DFT results

With r2SCAN+U, we obtain for VCu2NaO4 [Pmn21] a cell volume (Z = 2) of 199.5 Å³ and a volume per atom of 12.47 Å³.
Calculations on Al3LiSiSb2 [P3m1] with r²SCAN yield a cell volume of 169.0 Å³, a number of atoms in the cell of 7 and a volume per atom of 24.15 Å³.
Calculations on Cd2CaSb2 [P-3m1] with TPSS yield a cell volume (5 atoms) of 145.2 Å³ and a volume per atom of 29.04 Å³.
Calculations on V2SiGe [Pmc21] with r²SCAN (remark: doubtful) yield a cell volume of 110.7 Å³ and a number of atoms in the cell of 8.
With r²SCAN, we obtain for RhSbAs [P21/c] a cell volume of 236.8 Å³ and a number of atoms in the cell of 12.
With r²SCAN, we obtain for Zr3PtS6Se2 [R-3m] a cell volume (hexagonal axes) of 844.2 Å³ and a number of atoms in the cell of 36.
Calculations on Cd3Se2Te [Imm2] with GGA-PBEsol yield a cell volume (12 atoms) of 360.2 Å³ and a volume per atom of 30.02 Å³.
Calculations on Au2Ir [I4/mmm] with MS2 yield a cell volume of 96.28 Å³ and a number of atoms in the cell of 6.